According to r2SCAN meta-GGA, Mn2BiS (manganese bismuth sulfide) (No. 166) (remark: another spin order may be lower) has a total magnetic moment per formula unit of 8.95 μB.
According to r2SCAN meta-GGA, Ti5MnIr6 intermetallic (No. 71) has a total magnetic moment per formula unit of 0.00 μB.
At the r²SCAN+rVV10 level, Cu4AlP2 (copper aluminum phosphide) (No. 8) shows a net moment of 0.00 μB/formula unit.
According to r²SCAN+U, stibivanite (VSb2O5) (No. 15) has a total magnetic moment of 0.00 μB/formula unit.
According to r²SCAN+rVV10, V5Ge3 (vanadium germanide) (No. 193) (remark: the magnetic order is undecided) has a total spin moment per formula unit of 1.55 μB.
According to r2SCAN meta-GGA, IrO3 (iridium oxide) (No. 227) has a total magnetic moment of 0.00 μB per formula unit.
At the r2SCAN meta-GGA level, CuSO4 (No. 2) shows a magnetic moment per formula unit of 0.00 μB.
According to r2SCAN meta-GGA, LaHSe (No. 194) has a total magnetic moment of 0.00 μB per formula unit.